Simulation summary

r2SCAN gives Ta2WMo2Si3 in Ibam a bare Drude plasma energy of 2.85 eV, a minimum unscreened ħω_p over polarizations of 2.40 eV, a lowest plasmon frequency of 22.12 eV, a solar-weighted absorptance of an optically thick sample of 40 %, a T$_{lum}$ (film thickness 10 nm) of 19 % and a hyperbolic spectral bandwidth Δ(ħω) of 0.00 eV.
r2SCAN predicts that Y$_2$PdGe$_3$ in Pmm2 has a bare Drude plasma energy of 3.81 eV, a minimum unscreened ħω_p over polarizations of 3.12 eV, a lowest plasmon frequency of 14.96 eV, a solar-weighted absorptance of an optically thick sample of 46 %, a T$_{lum}$ (film thickness 10 nm) of 25 % and a hyperbolic spectral bandwidth Δ(ħω) of 0.00 eV.
r2SCAN gives ScNb5 in Cmmm a bare Drude plasma energy of 5.28 eV, a minimum unscreened ħω_p over polarizations of 4.68 eV, a lowest plasmon frequency of 10.20 eV, a quasi-static Q$_{LSPR}$ (−ε$_1$/ε$_2$) at 633 nm of 0.62, a solar-weighted absorptance of an optically thick sample of 31 % and a T$_{lum}$ (film thickness 10 nm) of 28 %.
r2SCAN gives LaNi$_3$Al$_2$ in P6/mmm a bare Drude plasma energy of 4.94 eV, a minimum unscreened ħω_p over polarizations of 3.41 eV, a lowest plasmon frequency of 14.51 eV, a quasi-static Q$_{LSPR}$ (−ε$_1$/ε$_2$) at 633 nm of 0.32, a solar-weighted absorptance of an optically thick sample of 40 % and a T$_{lum}$ (film thickness 10 nm) of 40 %.
r2SCAN gives Ac$_2$H$_5$ in I4$_1$/amd a bare Drude plasma energy of 2.42 eV, a minimum unscreened ħω_p over polarizations of 1.97 eV, a lowest plasmon frequency of 8.59 eV, a solar-weighted absorptance of an optically thick sample of 72 %, a T$_{lum}$ (film thickness 10 nm) of 62 % and a hyperbolic spectral bandwidth Δ(ħω) of 0.08 eV.
r2SCAN predicts that Ac$_3$Al$_4$Si$_6$ in P$\bar{3}$m1 has a bare Drude plasma energy of 3.90 eV, a minimum unscreened ħω_p over polarizations of 0.99 eV, a lowest plasmon frequency of 13.70 eV, a solar-weighted absorptance of an optically thick sample of 48 %, a T$_{lum}$ (film thickness 10 nm) of 29 % and a hyperbolic spectral bandwidth Δ(ħω) of 0.12 eV.
r2SCAN predicts that Y$_2$Ni$_3$PtGa$_2$ in P3m1 has a bare Drude plasma energy of 4.78 eV, a minimum unscreened ħω_p over polarizations of 3.60 eV, a lowest plasmon frequency of 13.84 eV, a quasi-static Q$_{LSPR}$ (−ε$_1$/ε$_2$) at 633 nm of 0.42, a solar-weighted absorptance of an optically thick sample of 38 % and a T$_{lum}$ (film thickness 10 nm) of 35 %.
r2SCAN gives Sc$_2$Rh$_5$Ge in Pbam a bare Drude plasma energy of 3.18 eV, a minimum unscreened ħω_p over polarizations of 2.69 eV, a lowest plasmon frequency of 11.28 eV, a solar-weighted absorptance of an optically thick sample of 43 %, a T$_{lum}$ (film thickness 10 nm) of 17 % and a hyperbolic spectral bandwidth Δ(ħω) of 0.00 eV.
r2SCAN gives SrNiAs in P6$_3$/mmc a bare Drude plasma energy of 4.14 eV, a minimum unscreened ħω_p over polarizations of 0.92 eV, a lowest plasmon frequency of 13.84 eV, a solar-weighted absorptance of an optically thick sample of 50 % and a hyperbolic spectral bandwidth Δ(ħω) of 0.36 eV.
r2SCAN predicts that BaCu$_2$Ge$_2$ in I4/mmm has a bare Drude plasma energy of 5.18 eV, a minimum unscreened ħω_p over polarizations of 4.98 eV, a lowest plasmon frequency of 10.57 eV, a solar-weighted absorptance of an optically thick sample of 46 %, a T$_{lum}$ (film thickness 10 nm) of 29 % and a hyperbolic spectral bandwidth Δ(ħω) of 0.00 eV.
r2SCAN predicts that B11 TiAg has a bare Drude plasma energy of 4.37 eV, a minimum unscreened ħω_p over polarizations of 3.41 eV, a lowest plasmon frequency of 10.26 eV, a quasi-static Q$_{LSPR}$ (−ε$_1$/ε$_2$) at 633 nm of 0.21, a solar-weighted absorptance of an optically thick sample of 39 % and a T$_{lum}$ (film thickness 10 nm) of 18 %.
r2SCAN gives HfNiCuSi2 in I-4m2 a bare Drude plasma energy of 4.41 eV, a minimum unscreened ħω_p over polarizations of 4.33 eV, a lowest plasmon frequency of 19.21 eV, a solar-weighted absorptance of an optically thick sample of 46 %, a T$_{lum}$ (film thickness 10 nm) of 24 % and a hyperbolic spectral bandwidth Δ(ħω) of 0.00 eV.
r2SCAN predicts that Sr3Rh4Pb13 in Pm-3n has a bare Drude plasma energy of 2.35 eV, a lowest plasmon frequency of 12.33 eV, a quasi-static Q$_{LSPR}$ (−ε$_1$/ε$_2$) at 633 nm of 0.30, a solar-weighted absorptance of an optically thick sample of 38 %, a T$_{lum}$ (film thickness 10 nm) of 22 % and a mean interband ε″ (800–2500 nm) of 44.
r2SCAN predicts that Th$_6$TcIn$_2$ in P$\bar{6}$2m has a bare Drude plasma energy of 3.36 eV, a minimum unscreened ħω_p over polarizations of 2.56 eV, a lowest plasmon frequency of 13.21 eV, a quasi-static Q$_{LSPR}$ (−ε$_1$/ε$_2$) at 633 nm of 0.53, a solar-weighted absorptance of an optically thick sample of 30 % and a T$_{lum}$ (film thickness 10 nm) of 17 %.
r2SCAN gives CaAg$_2$Si$_2$ in P4/nmm a bare Drude plasma energy of 5.40 eV, a minimum unscreened ħω_p over polarizations of 4.97 eV, a lowest plasmon frequency of 13.17 eV, a quasi-static Q$_{LSPR}$ (−ε$_1$/ε$_2$) at 633 nm of 1.1, a solar-weighted absorptance of an optically thick sample of 36 % and a T$_{lum}$ (film thickness 10 nm) of 50 %.
r2SCAN gives Sc4GeC2Sb in P-6m2 a bare Drude plasma energy of 4.67 eV, a minimum unscreened ħω_p over polarizations of 0.97 eV, a lowest plasmon frequency of 14.80 eV, a quasi-static Q$_{LSPR}$ (−ε$_1$/ε$_2$) at 633 nm of 0.12, a solar-weighted absorptance of an optically thick sample of 46 % and a T$_{lum}$ (film thickness 10 nm) of 32 %.
r2SCAN predicts that EuCu in Pm$\bar{3}$m has a bare Drude plasma energy of 4.98 eV, a lowest plasmon frequency of 10.19 eV, a solar-weighted absorptance of an optically thick sample of 45 %, a T$_{lum}$ (film thickness 10 nm) of 37 % and a mean interband ε″ (800–2500 nm) of 18.
r2SCAN gives YSc$_2$Zr in Amm2 a bare Drude plasma energy of 2.95 eV, a minimum unscreened ħω_p over polarizations of 1.90 eV, a lowest plasmon frequency of 13.33 eV, a quasi-static Q$_{LSPR}$ (−ε$_1$/ε$_2$) at 633 nm of 0.03, a solar-weighted absorptance of an optically thick sample of 42 % and a T$_{lum}$ (film thickness 10 nm) of 20 %.
r2SCAN gives PtSbAs in P2$_1$/c a bare Drude plasma energy of 2.42 eV, a minimum unscreened ħω_p over polarizations of 2.20 eV, a lowest plasmon frequency of 18.98 eV, a solar-weighted absorptance of an optically thick sample of 49 %, a T$_{lum}$ (film thickness 10 nm) of 16 % and a hyperbolic spectral bandwidth Δ(ħω) of 0.00 eV.
r2SCAN predicts that IrAgZn$_2$ in P4/mmm has a bare Drude plasma energy of 6.64 eV, a minimum unscreened ħω_p over polarizations of 4.77 eV, a lowest plasmon frequency of 12.64 eV, a quasi-static Q$_{LSPR}$ (−ε$_1$/ε$_2$) at 633 nm of 0.20, a solar-weighted absorptance of an optically thick sample of 38 % and a T$_{lum}$ (film thickness 10 nm) of 38 %.
r2SCAN gives Ba$_8$PtAu$_4$ in R$\bar{3}$m a bare Drude plasma energy of 1.84 eV, a minimum unscreened ħω_p over polarizations of 1.71 eV, a lowest plasmon frequency of 2.95 eV, a spectral width of the transmission window above the plasmon of 0.00 eV, a quasi-static Q$_{LSPR}$ (−ε$_1$/ε$_2$) at 633 nm of 0.86 and a solar-weighted absorptance of an optically thick sample of 43 %.
r2SCAN predicts that PtCuSi in Pnma has a bare Drude plasma energy of 4.84 eV, a minimum unscreened ħω_p over polarizations of 3.89 eV, a lowest plasmon frequency of 19.62 eV, a quasi-static Q$_{LSPR}$ (−ε$_1$/ε$_2$) at 633 nm of 0.10, a solar-weighted absorptance of an optically thick sample of 42 % and a T$_{lum}$ (film thickness 10 nm) of 29 %.
r2SCAN gives Y2Ni3GaSi4 in P-4m2 a bare Drude plasma energy of 4.69 eV, a minimum unscreened ħω_p over polarizations of 2.82 eV, a lowest plasmon frequency of 17.14 eV, a solar-weighted absorptance of an optically thick sample of 46 %, a T$_{lum}$ (film thickness 10 nm) of 25 % and a hyperbolic spectral bandwidth Δ(ħω) of 0.00 eV.
r2SCAN predicts that NbPdAs$_2$ in Pnma has a bare Drude plasma energy of 3.01 eV, a minimum unscreened ħω_p over polarizations of 2.43 eV, a lowest plasmon frequency of 19.66 eV, a solar-weighted absorptance of an optically thick sample of 46 %, a T$_{lum}$ (film thickness 10 nm) of 24 % and a hyperbolic spectral bandwidth Δ(ħω) of 0.00 eV.